[r2SCAN] Li8PuO6 (R-3): mean on site force constant (Li) = 83 N/m, mean on site force constant (Pu) = 396 N/m, mean on site force constant (O) = 148 N/m